First-principles data

compound  symmetry  case  method  remark  result
triclinic Ge8SSe2Te5  P1, #1  -  DFT (r2SCAN)  doubtful: the cells may differ in a second way, such as a distortion that only some of them made, so their differences needn't come from the stated change  unit cell dimension a 4.374 Å; cell parameter along the b axis 7.045 Å; unit-cell edge length c 14.40 Å
hexagonal CaHgSn  P63mc, #186  Ca_{i} diffusion, path: the easiest that leads in all three directions  r2SCAN on a learned potential's paths  -  3D migration barrier 2.75 eV
cubic Au (110) deposited on cubic Y3Al5O12 (110)  -  -  r2SCAN+rVV10  -  shortest interatomic distance across the interface 2.09 Å
RhV2Te6  C2/m  -  r2SCAN+rVV10  -  net magnetization 0.00 μB/atom
tetragonal La2TiPd3Sb4  P-4m2, #115  -  DFT (r2SCAN)  -  number of electrons in occupied 4d states per Pd atom 9.4; DOS-weighted average of E − EF over occupied Pd 4d states -3.58 eV; number of electrons in occupied 5s states per Sb atom 1.6; DOS-weighted average of E − EF over occupied Sb 5s states -10.03 eV; number of electrons in occupied 5p states per Sb atom 3.5; DOS-weighted average of E − EF over occupied Sb 5p states -3.64 eV
C10H10Cl2HgN6O2  P-1  -  r2SCAN+rVV10  -  elastic constant C44 13.2 GPa; elastic constant C55 6.2 GPa; elastic constant C66 10.7 GPa; elastic constant C14 -1.6 GPa; elastic constant C15 0.2 GPa; elastic constant C16 -2.4 GPa
cubic CoNiGa2  Fm-3m, #225  -  DFT (r2SCAN)  -  d(log moment)/d(log volume) 1.06; bulk modulus under hydrostatic loading 171 GPa
orthorhombic BaCaO2  Pnma, #62  interstitial hydrogen, in the growth that favours it most  r2SCAN with HSE06 band edges  further charges may be stable  formation energy at the VBM for charge state +1 -1.23 eV; formation energy at the VBM for charge state -1 4.23 eV
Zn2SiO4-III  -  at 300 K  DFT (r2SCAN)  -  phonon thermal conductivity (κph) 11 W/m-K; kL (no isotope scattering) 12 W/m-K; κph with boundary scattering for 100 nm grains 5.5 W/m-K; thermal diffusivity due to phonons 4.9 mm²/s; volumetric specific heat at constant volume 2.35 MJ/(m³ K); heat-capacity-weighted mean anharmonic linewidth relative to frequency (%) 1.2
orthorhombic La2AgGaS5  Cmc21, #36  -  DFT (r2SCAN)  -  E above hull 42 meV per atom; atomization energy per atom 4.79 eV per atom; density 5.11 g/cc
tetragonal Nb8In  I4/mmm, #139  -  DFT (r2SCAN)  -  relative increase in electrical resistivity with temperature at 300 K 0.36 % per K; electrical resistivity at 77 K 8.8 μΩ cm; lowest 8 nm nanowire resistivity among the three axes at 300 K 32 μΩ cm; current-weighted electron mean free path at 300 K 2.1 nm; Drude scattering time τ at 300 K 4.7 fs; electronic part of the thermal conductivity at 300 K derived from the electrical resistivity via the W–F law 14 W/m-K
monoclinic ZrO2  P21/c, #14  complex formed by oxygen-site fluorine and zirconium-site gallium  hybrid DFT (HSE06)  the host may rearrange around F_O–Ga_Zr(+2); shallow levels aren't counted  q_max (most positive stable charge) 2 e